First-principles data

Task: estimate the HSE06 with spin–orbit coupling result for n-type carriers in ScAgP2S6 in P-31c, trigonal.
Answer: maximum PF/τ at 300 K 21 ×10¹⁰ W/(m K² s), maximum PF/τ at 600 K 30 ×10¹⁰ W/(m K² s) and maximum PF/τ at 900 K 34 ×10¹⁰ W/(m K² s)

Q: What does DFT (r2SCAN) give for TaYbBa2O6 in Fm-3m, cubic?
A: The nearest-neighbour bond length d(Ta–O) is 1.99 angstrom, the nearest-neighbour bond length d(Yb–O) is 2.21 angstrom and the nearest-neighbour bond length d(Ba–O) is 2.97 angstrom.

Q: What does PBEsol with spin–orbit coupling give for AlIr2TaCa in I-4m2, tetragonal?
A: The phonon energy at 50% accumulation of the 77 K electrical resistivity is 8.5 meV.

Task: estimate the DFT (r2SCAN) result for the (310) surface of AlSc4P5 in I4/m, tetragonal.
Answer: E_vac − EF 4.39 eV

Q: What does r2SCAN+rVV10 give for Zn2In2S5 in P63mc?
A: The percent change in lattice parameter a per 1% change in volume is 0.29 and the per cent change in c-axis length for a unit-cell volume change of 1 per cent is 0.42.

Task: estimate the DFT (r2SCAN) result for the La_Al–V_Al center in sapphire (Al2O3) (remark: La_Al–v_Al(-3) may not be converged; La_Al–v_Al can rearrange into a lower defect).
Answer: (−/3−) charge transition level above the VBM 1.62 eV

Task: estimate the DFT (r2SCAN) result for Zr2LaF11 in Ibam, orthorhombic.
Answer: ΔHf -4.17 eV/atom

Task: estimate the DFT (LDA) result for Mg3Au4Co in I4/mmm, tetragonal.
Answer: average DOS within approximately ±0.2 eV of the Fermi level 0.715 states/eV per atom, near-EF spin polarization -58.86 % and largest local magnetic moment (spin contribution) 1.533 μB

Q: What does DFT (r2SCAN) give for Zr5PdSb3 in P63/mcm?
A: The G is 61.9 GPa, the tensile modulus is 159 GPa, the negative ratio of transverse to axial strain is 0.29, the mass density is 8.08 g/cm³, the bulk modulus −V(∂P/∂V) is 125 GPa and the universal anisotropy index A^U is 0.23.

Q: What does hybrid DFT (HSE06) give for FrYTe2 in R-3m?
A: The theoretical smallest valence-to-conduction band separation at the same k-point is 2.40 eV, the theoretical band-gap energy (incl. SOC) is 1.62 eV and the theoretical minimum vertical band gap in the presence of SOC is 2.09 eV.

Task: estimate the hybrid DFT (HSE06) result for a Pd_La center in PdLaSbO6 in P312, trigonal (remark: further charges may be stable).
Answer: (3+/+) charge transition level above the VBM 0.27 eV, (3+/+) charge transition level below the CBM 3.28 eV, (+/0) charge transition level above the VBM 0.65 eV, (+/0) charge transition level below the CBM 2.90 eV, (0/−) charge transition level above the VBM 0.82 eV and (0/−) charge transition level below the CBM 2.73 eV

Q: What does r2SCAN+rVV10 give for BiAg2GeO5 in P-1, triclinic?
A: The average volume per atom is 15.0 A^3/atom.

Task: estimate the r2SCAN+rVV10 result for C24H37AuCl4O10 in P-1, triclinic.
Answer: nearest-neighbour bond length d(H–O) 0.98 angstrom, nearest-neighbour bond length d(H–C) 1.08 angstrom, nearest-neighbour bond length d(C–O) 1.36 angstrom and nearest-neighbour bond length d(Au–Cl) 2.29 angstrom

Q: What does DFT (r2SCAN) give for Rh2Hf3C2 in I4/mmm, tetragonal?
A: The G is 119 GPa, the tensile modulus is 303 GPa, the negative ratio of transverse to axial strain is 0.27, the mass density is 12.8 g/cm³, the bulk modulus −V(∂P/∂V) is 220 GPa and the universal anisotropy index A^U is 0.45.

Q: What does DFT (LDA) give for a Cl_S^0 center in K2SCl6 in Fm-3m, cubic (36-site supercell) (remark: doubtful: the moment doesn't fit the electron count, so bands are partly filled on this k-mesh)?
A: The net spin magnetisation per cell is 0.750 μB and the largest local magnetic moment (spin contribution) is 0.275 μB.

Q: What does phonons alone in r2SCAN, at 300 K give for BaCu2Ge in Pmmn?
A: The conduction-electron mean free path at 300 K calculated with r2SCAN plus any correction for spin-orbit interaction is 11.3 nm and the intrinsic (phonon-limited) resistivity ρe-ph at T = 300 K (r²SCAN plus SOC correction, if any) is 33.75 μΩ-cm.

Q: What does DFT (r2SCAN) give for Al4CaS7 in Pmn2_1, orthorhombic?
A: The wavenumber of the most intense infrared band is 448 1/cm, the integrated molar absorption coefficient of the strongest IR band is 699 km/mol, the infrared intensity sum is 5494 km/mol and the ωLO,max is 544 1/cm.

Task: estimate the hybrid DFT (HSE06) result for Pa2SrRb2O7 in I4/mmm, tetragonal.
Answer: theoretical band-gap energy 5.13 eV

Q: What does r2SCAN+rVV10 give for Ba2MgCl6 in P21/c?
A: The mean Bader basin volume V_Bader of Ba is 25.9 Å³, the mean Bader basin volume V_Bader of Mg is 5.4 Å³ and the mean Bader basin volume V_Bader of Cl is 31.5 Å³.

Q: What does r2SCAN+rVV10 with HSE06 band edges give for a V_S center in Nb2Cs5S4Cl9 in Immm, orthorhombic?
A: The N_unpaired (q = 0) is 0.00 and the N_unpaired (q = -1) is 1.

Task: estimate the DFT (r2SCAN) result for a Br_O center (next to 1 Ge) in Bi2Ge3O9 in P6_3/m, hexagonal (sublattice concentration 1/18).
Answer: net spin magnetisation per cell 1 μB and largest local magnetic moment (spin contribution) 0.149 μB

Q: What does HSE06+D3 give for MgCrO4 in Cmcm?
A: The theoretical smallest valence-to-conduction band separation at the same k-point is 4.03 eV, the mass density is 3.31 g/cm³ and the energy above the lowest-energy combination of other phases is 16 meV/atom.

Q: What does r2SCAN+rVV10 give for the (001) surface of chalcopyrite SnCdAs2 in I-42d, tetragonal?
A: The surface energy σ is 0.75 J/m^2.

Q: What does DFT (r2SCAN) give for BaAu2GaGe in P4/nmm?
A: The number of 4p electrons per gallium atom in filled states is 2.4, the centroid of the occupied Ga 4p PDOS (EF = 0) is -2.95 eV, the number of 4s electrons per germanium atom in filled states is 1.7, the centroid of the occupied Ge 4s PDOS (EF = 0) is -8.36 eV, the number of 4p electrons per germanium atom in filled states is 3.3 and the centroid of the occupied Ge 4p PDOS (EF = 0) is -2.88 eV.

Task: estimate the r2SCAN+DMFT at 600 K with a fixed double counting result for YFe2Al in Pmma.
Answer: spectral weight on magnetic ions normalised to the total at the poorer edge of the DMFT energy gap, assigned 0 if there is no gap or a broad band sets it 0.00 %

Task: estimate the DFT (r2SCAN) result for Sr2Pt6BP in R-3m.
Answer: optical reflectivity R at 450 nm 51 %, optical reflectivity R at 550 nm 52 %, optical reflectivity R at 633 nm 57 % and optical reflectivity R at 650 nm 57 %

Q: What does Boltzmann equation in r2SCAN give for TaCu2LiS4 in P-42m, tetragonal (temperature: 300)?
A: The average lattice thermal conductivity at 300 K from the Boltzmann transport equation with r2SCAN is 5.04 W/(m·K), the lowest directional κL at 300 K (r2SCAN) is 1.97 W/(m·K), the ratio of the largest to the smallest principal lattice thermal conductivity at 300 K calculated with r2SCAN is 3.3, the mode-averaged phonon linewidth normalized by frequency at 300 K with the r2SCAN meta-GGA is 3.4 % and the ratio of coherence conductivity κc to total lattice thermal conductivity κL at 300 K (BTE with the r2SCAN functional) is 2.27 %.

Task: estimate the DFT (r2SCAN) result for AlBaGe3 in Fmm2, orthorhombic.
Answer: lightness (L*) 78, CIELAB a* 2, colour coordinate b* -4 and CIE 1976 a,b chroma 4

Q: What does r2SCAN+U give for CoCuBaF6 in C2, monoclinic?
A: The B/G ratio is 3.67, the longitudinal sound velocity vL is 4.35 km/s, the transverse sound velocity is 1.95 km/s, the average acoustic velocity is 2.19 km/s, the Debye temperature is 262 K and the minimal lattice thermal conductivity (k_min) is 0.74 W/(m·K).

Q: What does DFT (r2SCAN) give for ordered Mg0.5Zn0.5Ir in C2/m, monoclinic?
A: The ε″ (interband, 0.5 eV) is 28, the ε″ (interband, 0.75 eV) is 33, the ε″ (interband, 1 eV) is 27, the ε″ (interband, 1.25 eV) is 20, the ε″ (interband, 1.5 eV) is 20 and the ε″ (interband, 2 eV) is 25.

Task: estimate the r2SCAN+U+rVV10 result for Rb2HgMnCl6 in Fm-3m.
Answer: absolute local spin moment on Mn including SOC 4.42 μB

Q: What does hybrid DFT (HSE06) give for a Fe_Ga center in ordered Ga0.5Al0.5N in Pmc2_1, orthorhombic?
A: The (+/0) charge transition level above the VBM is 0.25 eV, the (+/0) charge transition level below the CBM is 4.12 eV, the (0/−) charge transition level above the VBM is 3.09 eV and the (0/−) charge transition level below the CBM is 1.29 eV.